According to r2SCAN meta-GGA, MgMo2O4 [Fd-3m, #227] has a mean O 1s core-level shift due to screening of 1.32 eV.
According to r2SCAN meta-GGA, Ti4Co5Zn [P4/mmm, #123] has a net magnetic moment μ of 0.00 μB/atom.
At the r2SCAN+rVV10 with HSE06 band edges level, a tin-site vacancy in Cd2Sn2AsP3 [C2, #5] shows a (2+/0) transition level above the valence band of 0.05 eV and a (2+/0) transition level below the conduction band of 0.92 eV.
According to r2SCAN+rVV10, InGaP2 (100) [zincblende (110)]/InGaO3 (11-20) has a work of separation W_sep of 1.16 J m⁻², a shortest nearest-neighbor distance across the interface of 2.05 angstrom and an interfacial dipole shift of 0.773 eV.
According to r2SCAN+rVV10 with HSE06 band edges, an oxygen atom occupying an arsenic lattice site in K2GeAs2 [Ibam, #72] (remark: further charges may be stable) has a (+/-) transition level above the valence band of 0.95 eV and a (+/-) transition level below the conduction band of 0.63 eV.
According to r2SCAN meta-GGA, AgBi2F8 [C2/m, #12] (remark: without LO-TO splitting) has a highest phonon wavenumber at q = 0 (without LO–TO splitting) of 417 cm^-1.
At the r2SCAN meta-GGA level, a random mixed crystal of LaCuxGa1−xO3 (x = 0.125) [R-3c, #167] shows an E_mix of 7.4 meV per atom, a regular-solution interaction parameter of 0.339 eV per shared site, a spin magnetisation per atom of 0.00 μB/atom, a density of 7.22 g/cm^3 and a volume in excess of the Vegard's law prediction of 0.2 %.
According to r2SCAN meta-GGA, Mg5TaIr6 [Immm, #71] has a bandwidth of hyperbolic dispersion of 0.00 eV and a mean imaginary dielectric constant ε₂ due to interband transitions at wavelengths of 800 to 2500 nm of 30.
According to r2SCAN+rVV10, AlInP2 (112) [zincblende (110)]/SnO2 (100) has a work of separation W_sep of 1.26 J m⁻², a shortest nearest-neighbor distance across the interface of 1.68 angstrom and an interfacial dipole shift of -0.552 eV.
According to r2SCAN meta-GGA, Na3Sc2AlSe6 [C2/m, #12] has a Sc 3d orbital occupancy per atom of 1.6, an Al 3p orbital occupancy per atom of 1.7, a Se 4p orbital occupancy per atom of 4.9 and a mean energy of the filled selenium 4p states measured from the valence band edge of -2.03 eV.
According to r2SCAN meta-GGA, ZrCu3Ge2 [C2/m, #12] has a Zr 4d orbital occupancy per atom of 3.2, a mean energy of the filled zirconium 4d states measured from the Fermi level of -2.49 eV, a Cu 3d orbital occupancy per atom of 9.7, a mean energy of the filled copper 3d states measured from the Fermi level of -3.59 eV, a Ge 4s orbital occupancy per atom of 1.4 and a mean energy of the filled germanium 4s states measured from the Fermi level of -9.67 eV.
According to r2SCAN meta-GGA, HfNb2Fe [Cmcm, #63] has a free-carrier plasma frequency of 3.52 eV, a root-mean-square Fermi velocity of 3.00 ×10⁵ m/s, a ρ0 × λ of 13.1 ×10⁻¹⁶ Ω m², an ωp,min of 2.75 eV, a largest intraband plasma frequency of 4.68 eV and a ρλ product along the best axis of 7.72 ×10⁻¹⁶ Ω m².
According to PET-OMAD-S (machine-learned potential), double perovskite Ba2ZnMoO6 has a mean atomic volume of 13.2 Å³ per atom.
According to r2SCAN+rVV10, Cs2CrS4 [Pnma, #62] has an energy above hull (E_hull) of 61 meV per atom, a cohesion energy of 3.57 eV atom⁻¹ and a density of 3.44 g/cm^3.
At the r2SCAN meta-GGA level, LaYPS [R3m] shows a mean imaginary dielectric constant ε₂ due to interband transitions at wavelengths of 800 to 2500 nm of 1.5.
According to HSE06 hybrid DFT, MoWRh6Al4 [I4/mmm, #139] has a ΔHf of -0.95 eV atom⁻¹.